Calculations on C:H glass (61 at.% C and 39 at.% H, mass density 1.629 g cm⁻³) with r2SCAN+rVV10 (remark: a learned potential made the glass) yield a modulus of elasticity of 77.107 GPa, an average atomic coordination of 3.242, an avg. bond length of 1.436 angstrom, a ΔE_f of 0.145 eV atom⁻¹ and a hydrostatic stress (compression positive) of 2.514 GPa.